Simulation summary

formula & symmetry & method & result \\
\hline
Mg2Ge3O8 & #212 & the study of doping limits (r2SCAN, against HSE06's band edges) & p-type Fermi-level pinning energy above the valence-band maximum 2.45 eV \\
SnGeSe2 & Pmc21 & the study of doping limits (r2SCAN+rVV10, against HSE06's band edges) & p-type Fermi-level pinning energy above the valence-band maximum -0.16 eV; n-type Fermi-level limit below E_C 0.35 eV \\